First-principles data

At the r2SCAN+rVV10 level, Al2SiO5(001) covered by Rh(001) (remark: this method failed a lab check: a work of adhesion's change between two substrates) shows a separation work of 1.22 J/m², a work of adhesion (lesser of the work of separation and twice the metal surface energy) of 1.22 J/m² and a Young's contact angle of 127 degrees. According to r2SCAN+rVV10, SiS2(110) (Ibam) on top of Ge(100) (Fd-3m), lattice match 2 has an ideal work of separation (W_sep) of 0.279 J/m², a closest atomic contact across the interface of 2.78 angstrom and an interface dipole (ID) of -0.528 eV. At the r2SCAN+rVV10 level, P-43m Cu3TaSe4(110) on P63/mmc WS2(0001) shows an ideal work of separation (W_sep) of 0.35 J/m², a closest atomic contact across the interface of 2.22 angstrom and an interface dipole (ID) of 0.40 eV. According to r2SCAN+rVV10, Bi4Se3(0001) (R-3m) on top of XeF3(10-1) (P21/c) (remark: this method failed a lab check: work of separation) has an ideal work of separation (W_sep) of 1.03 J/m². According to r2SCAN+rVV10, Fm-3m LiCl(100) on I-42m Cu2ZnGeS4(110), fit 2 has an ideal work of separation (W_sep) of 0.250 J/m², a closest atomic contact across the interface of 2.33 angstrom and an interface dipole (ID) of -0.851 eV. According to r2SCAN+rVV10, Pd5B2(100) (C2/c) on top of Pt2Si(112) (I4/mmm) has an ideal work of separation (W_sep) of 2.93 J/m², a closest atomic contact across the interface of 2.28 angstrom and a contact potential difference Φ(film) − Φ(substrate) of -0.50 eV. According to r2SCAN+rVV10, P31c Si3N4(10-10) on Fm-3m AgBr(110) has an ideal work of separation (W_sep) of 1.36 J/m², a closest atomic contact across the interface of 2.17 angstrom and an interface dipole (ID) of -0.68 eV. At the r2SCAN+rVV10 level, 4H SiC(11-20) on top of Nb2O5(100) (C2/c) shows an ideal work of separation (W_sep) of 2.57 J/m², a closest atomic contact across the interface of 1.67 angstrom and an interface dipole (ID) of -0.162 eV.